Computed values

Within r2SCAN, orthorhombic dibarium ferrite (Ba2Fe2O5) in Imma, No. 74 is found to have a critical temperature for antiferromagnetic order of 663 K, a mean-field ordering temperature of 1180 K, a θ_CW of -1120 K, a magnon bandwidth of 153 meV, a maximum spin-wave velocity of 45 km s⁻¹ and a lowest magnon propagation speed of 31 km s⁻¹.

Fe2MoO4 in C2/m was studied in r2SCAN+U, where its maximum phonon frequency equals 684 cm-1, its DOS-weighted average phonon frequency ω_av equals 347 cm-1, its Debye characteristic temperature from the first moment of the phonon spectrum equals 665 K, its widest gap in the phonon density of states equals 29 cm-1, its zero-point energy equals 64.5 meV per atom and its mass-specific isochoric heat capacity at 298 K equals 0.501 J g⁻¹ K⁻¹.

Within r2SCAN, cubic HfCa6S8 in Fm-3m, No. 225 (at 300 K) is found to have a force from third-order IFCs as % of that from second-order IFCs at classical thermal displacements of 18, a four-phonon share of heat-carrying phonon scattering in per cent of 6 and a coherence contribution to lattice thermal conductivity in percent of 6.

a film of tetragonal Sn(110) on hexagonal Pr(0001), lattice match 2 was studied in r2SCAN+rVV10, where its separation work equals 2.27 J/m², its shortest nearest-neighbor distance across the interface equals 3.08 Å and its contact potential difference V_CPD equals 1.22 eV.

Within r2SCAN, tetragonal Au2Y2Sr in P4/mbm, No. 127 is found to have an absorptive part of the interband relative permittivity at 3 eV of 4.8 and an absorptive part of the interband relative permittivity at 5 eV of 7.3.

The (110) face of monoclinic Nb2AgPS10 in C2/c, No. 15 (S termination above AgS3, P, Ag and S) was studied in r2SCAN+rVV10, where its perpendicular relaxation of the outermost sulfur atoms away from the slab's central plane equals 0.06 Å.

Within r2SCAN, hexagonal AgLa3SiS7 in P63, No. 173 is found to have an E_f of -1.86 eV/atom.

Within r2SCAN+rVV10 with HSE06 band edges, a thulium dopant on a potassium site in antiperovskite K$_{3}$OI (remark: further charges may be stable) is found to have a zero-phonon transition energy for hole capture by the q = +1 defect of 1.55 eV, a d_FC (hole capture, initial charge state +1) of 1.11 eV, a mean energy of the phonons coupled to hole capture by a centre of charge +1 of 18 meV, a lower limit of the Huang-Rhys parameter for hole capture at q = +1 of 60.4 and a classical NMP hole-capture barrier (initial charge state +1) of 0.04 eV.

Ba2CuAu3Al4 in P-4m2 was studied in r2SCAN, where its Ba 5p orbital occupancy per atom equals 6.0, its barycentre of the filled part of the Ba 5p band referenced to the Fermi energy equals -13.34 eV, its Cu 3d orbital occupancy per atom equals 9.8, its barycentre of the filled part of the Cu 3d band referenced to the Fermi energy equals -3.13 eV, its Au 5d orbital occupancy per atom equals 9.6 and its barycentre of the filled part of the Au 5d band referenced to the Fermi energy equals -5.22 eV.

The (010) surface of Sr2GdSbO6 in P21/c (ending in O over O and SrO, from the bulk band edges) was studied in r2SCAN, where its surface ionization potential equals 6.36 eV.

Within r2SCAN, F at an interstitial site (F_{i}) in a-O0.6364La0.1818Hf0.1818 (mean over sites) (remark: the same calculation in HSE06 failed its lab check; a learned potential made the glass) is found to have an acceptor level (0/-) above E_v of 0.25 eV.

Within r2SCAN+rVV10, a film of cubic Ir(111) on rhombohedral KNdTe2(10-14), lattice match 2 is found to have a shortest nearest-neighbor distance across the interface of 2.69 Å and a dipole potential step across the interface of 1.92 eV.

VO2F in Pbcm was studied in HSE06, where its calculated minimum direct energy gap equals 4.39 eV and its calculated band gap in the presence of spin-orbit coupling equals 4.38 eV.

Within r2SCAN, trigonal Hg3Rb6F14 in P3, No. 143 is found to have a depth of the opposite-spin VBM below the overall VBM of 0.01 eV and an E_CBM(opposite spin) − E_CBM of 3.08 eV.

Within r2SCAN, monoclinic Ti2CrSe4 in C2/m, No. 12 is found to have an absolute value of the nuclear quadrupole coupling constant of titanium of 10.3 MHz and a highest Ti NQR frequency of 2.16 MHz.

Cu2MgSiS4 in Pmn21 was studied in r2SCAN, where its frequency of the strongest Raman-active phonon equals 387 cm-1, its percent of the area under the Raman spectrum due to the strongest band equals 34, its differential Raman cross section per unit volume of the strongest line equals 1100 ×10⁻⁹ per cm per sr, its spectrally integrated Raman efficiency (all bands) equals 3200 ×10⁻⁹ per cm per sr and its directionally averaged high-frequency permittivity equals 6.02.

orthorhombic GaAuMgCa in Amm2, No. 38 was studied in r2SCAN, where its density of states at the Fermi level equals 0.36 per eV per atom.

Within r2SCAN, YSc2Si4 in Immm is found to have an elastic shear modulus of 69.1 GPa, a Young modulus of 170 GPa, a Poisson ratio of 0.23, a density of 3.75 g cm⁻³, a bulk modulus (K) of 103 GPa and an A_U of 0.46.

Within rVV10, a sheet of Pd2Te2SeS in P3m1 (2 layers) is found to have a cleaving energy of 0.95 J/m².

Si substituting for N (Si_{N}) in monoclinic PtN2S2 in C2/m, No. 12 was studied in DD-RSH-CAM, where its transition level (3+/+) above E_v equals 0.09 eV, its transition level (3+/+) below E_c equals 3.00 eV, its donor level (+/0) above E_v equals 2.07 eV, its donor level (+/0) below E_c equals 1.01 eV, its acceptor level (0/-) above E_v equals 2.36 eV and its acceptor level (0/-) below E_c equals 0.73 eV.

tetragonal Mn2O2Se in I4/mmm, No. 139 was studied in r2SCAN, where its shortest Mn–O bond length equals 2.06 Å and its shortest Mn–Se bond length equals 2.73 Å.

V5Al in Cmmm was studied in LDA, where its V/N equals 12.9 Å³/atom.

Within r2SCAN+rVV10, Tl5Mg3Br12 in P-62m is found to have a Drude plasma energy ħΩ_p of 1.20 eV, a v_F,rms of 2.26 ×10⁵ m/s, a bulk resistivity × electron mean free path of 87.1 ×10⁻¹⁶ Ω m², a minimum plasma frequency of 0.88 eV, a ħω_p (max) of 1.67 eV and a ρλ product along the best axis of 52.6 ×10⁻¹⁶ Ω m².

BaNb2O6 in Pbam was studied in r2SCAN, where its elastic shear modulus equals 61.8 GPa, its Young modulus equals 160 GPa, its Poisson ratio equals 0.29, its density equals 5.57 g cm⁻³, its bulk modulus (K) equals 117 GPa and its A_U equals 1.3. Measurements on BaNb2O6 (phase not stated) find a density of 5.44 g/cm³.